Computed values

compound; space group; method; result
Ni₂CrTi₃P₆O₂₄; No. 146; r2SCAN+U; "number of 3p electrons per phosphorus atom in filled states 1.0; occupied P 3p band center relative to the valence band maximum -7.87 eV; number of 2p electrons per oxygen atom in filled states 5.0; occupied O 2p band center relative to the valence band maximum -5.63 eV"
Rb5Pa3Te8; R-3m; r2SCAN+rVV10; "number of 4p electrons per rubidium atom in filled states 6.0; occupied Rb 4p band center relative to the valence band maximum -12.20 eV; number of 6d electrons per protactinium atom in filled states 2.3; number of 5f electrons per protactinium atom in filled states 1.9; occupied Pa 5f band center relative to the valence band maximum -0.86 eV; number of 5s electrons per tellurium atom in filled states 1.7"
BaAg₇Zn₅ intermetallic; No. 44; r2SCAN; "number of 5p electrons per barium atom in filled states 6.0; barium 5p band centre (filled states only, Fermi level at zero) -13.49 eV; number of 4d electrons per silver atom in filled states 9.9; silver 4d band centre (filled states only, Fermi level at zero) -5.02 eV; number of 3d electrons per zinc atom in filled states 10; zinc 3d band centre (filled states only, Fermi level at zero) -7.62 eV"
MgPd8Al2; Immm; r2SCAN; "number of 4d electrons per palladium atom in filled states 9.4; palladium 4d band centre (filled states only, Fermi level at zero) -2.70 eV; number of 3p electrons per aluminum atom in filled states 2.0; aluminum 3p band centre (filled states only, Fermi level at zero) -3.64 eV"
cesium beryllium tin telluride (Cs₂BeSnTe₄); No. 70; r2SCAN+rVV10; "number of 5p electrons per cesium atom in filled states 6.0; occupied Cs 5p band center relative to the valence band maximum -8.52 eV; number of 5s electrons per tin atom in filled states 1.3; occupied Sn 5s band center relative to the valence band maximum -7.72 eV; number of 5p electrons per tin atom in filled states 2.3; number of 5s electrons per tellurium atom in filled states 1.7"
ScTaNi₄Al₂ intermetallic; No. 123; r2SCAN; "number of 3d electrons per scandium atom in filled states 2.0; scandium 3d band centre (filled states only, Fermi level at zero) -2.63 eV; number of 5d electrons per tantalum atom in filled states 4.1; tantalum 5d band centre (filled states only, Fermi level at zero) -3.30 eV; number of 3d electrons per nickel atom in filled states 8.9; nickel 3d band centre (filled states only, Fermi level at zero) -2.32 eV"
Rb2Pd2US4; C2/m; r2SCAN; "number of 4p electrons per rubidium atom in filled states 6.0; rubidium 4p band centre (filled states only, Fermi level at zero) -11.81 eV; number of 4d electrons per palladium atom in filled states 9.2; palladium 4d band centre (filled states only, Fermi level at zero) -2.57 eV; number of 6d electrons per uranium atom in filled states 2.6; number of 5f electrons per uranium atom in filled states 2.9"
ordered MgGa₄.₅Al₀.₅; No. 123; r2SCAN; "number of 4s electrons per gallium atom in filled states 1.3; gallium 4s band centre (filled states only, Fermi level at zero) -5.58 eV; number of 4p electrons per gallium atom in filled states 2.1; gallium 4p band centre (filled states only, Fermi level at zero) -4.14 eV; number of 3p electrons per aluminum atom in filled states 1.8; aluminum 3p band centre (filled states only, Fermi level at zero) -5.11 eV"
silver zinc telluride (AgZn₂Te₃); No. 9; r2SCAN+rVV10; "number of 4d electrons per silver atom in filled states 9.8; silver 4d band centre (filled states only, Fermi level at zero) -3.98 eV; number of 3d electrons per zinc atom in filled states 10; zinc 3d band centre (filled states only, Fermi level at zero) -6.81 eV; number of 5s electrons per tellurium atom in filled states 1.9; tellurium 5s band centre (filled states only, Fermi level at zero) -11.05 eV"
niobium vanadium phosphide (NbVP); No. 62; r2SCAN; "number of 4d electrons per niobium atom in filled states 4.5; niobium 4d band centre (filled states only, Fermi level at zero) -3.17 eV; number of 3d electrons per vanadium atom in filled states 4.1; vanadium 3d band centre (filled states only, Fermi level at zero) -2.32 eV; number of 3p electrons per phosphorus atom in filled states 3.6; phosphorus 3p band centre (filled states only, Fermi level at zero) -5.35 eV"
Ti₂RuRh₉ intermetallic; No. 123; r2SCAN; "number of 3d electrons per titanium atom in filled states 2.7; titanium 3d band centre (filled states only, Fermi level at zero) -2.53 eV; number of 4d electrons per ruthenium atom in filled states 7.2; ruthenium 4d band centre (filled states only, Fermi level at zero) -3.13 eV; number of 4d electrons per rhodium atom in filled states 8.2; rhodium 4d band centre (filled states only, Fermi level at zero) -3.05 eV"
K₂OsO₆H₄; No. 139; r2SCAN; "number of 1s electrons per hydrogen atom in filled states 0.3; occupied H 1s band center relative to the valence band maximum -8.57 eV"